Calculated properties

r²SCAN gives Cu₈Al in I4/mmm a maximum ρλ over the transport axes of 7.92 ×10⁻¹⁶ Ω m².
r²SCAN predicts that La₂Ni₂Ge₃ in Cmcm has a maximum ρλ over the transport axes of 55.4 ×10⁻¹⁶ Ω m².